DFT results

[r²SCAN] Sr2SeO5 (I4mm): me* = 0.63 m_e